{"formula": "KTiF4", "sg": "P21/m", "xc": "r²SCAN+U", "unit cell volume [Å³]": 372.0, "number of formula units Z": 4}
{"formula": "Li5ScN2Te", "sg": "P4/mmm", "xc": "DFT-LDA", "unit cell volume (9 atoms) [Å³]": 132.6, "volume per atom [Å³]": 14.73}